DFT results

W2Fe6C (Pmmm); r²SCAN; modulus of rigidity: 102 GPa; Young's modulus (Y): 264 GPa
tetragonal Ga4SnSb2Te (I-42m); r2SCAN+rVV10; modulus of rigidity: 30.5 GPa; Young's modulus (Y): 76.3 GPa; Poisson ratio: 0.25; density: 5.51 g/cm3; bulk modulus of elasticity: 50.9 GPa; universal anisotropy: 0.46
tetragonal Pt5ZnGe (P4/mmm); r²SCAN; modulus of rigidity: 74 GPa; Young's modulus (Y): 199 GPa
tetragonal FeNi9Al2 (P4/mmm); r²SCAN; modulus of rigidity: 106 GPa; Young's modulus (Y): 272 GPa; Poisson ratio: 0.28; density: 8.08 g/cm3; bulk modulus of elasticity: 205 GPa; universal anisotropy: 1.1
rhombohedral Ce2N (R-3m); r²SCAN; modulus of rigidity: 16 GPa; Young's modulus (Y): 42 GPa
AcCoC2 (Amm2); r²SCAN; modulus of rigidity: 75 GPa; Young's modulus (Y): 190 GPa
monoclinic Cu2In2SiS6 (Cc); r2SCAN+rVV10; modulus of rigidity: 29 GPa; Young's modulus (Y): 73 GPa
orthorhombic Ca2SnSe4 (Pnma); r²SCAN; modulus of rigidity: 15 GPa; Young's modulus (Y): 40 GPa
triclinic C6H9ClCuN2O4 (P-1); r2SCAN+rVV10; modulus of rigidity: 11.1 GPa; Young's modulus (Y): 28.5 GPa; Poisson ratio: 0.29; density: 2.11 g/cm3; bulk modulus of elasticity: 19.0 GPa; universal anisotropy: 6.8
tetragonal Ta5NbSb2 (P-4m2); r²SCAN; modulus of rigidity: 91.7 GPa; Young's modulus (Y): 238 GPa; Poisson ratio: 0.30; density: 14.1 g/cm3; bulk modulus of elasticity: 196 GPa; universal anisotropy: 0.54
C6H8Cl4N4Pd (P21/c); r2SCAN+rVV10; modulus of rigidity: 9.9 GPa; Young's modulus (Y): 26.3 GPa; Poisson ratio: 0.32; density: 2.35 g/cm3; bulk modulus of elasticity: 19.0 GPa; universal anisotropy: 7.2
tetragonal Ag2CuTeSe4 (I-4); r2SCAN+rVV10; modulus of rigidity: 4.8 GPa; Young's modulus (Y): 14.1 GPa; Poisson ratio: 0.45; density: 5.80 g/cm3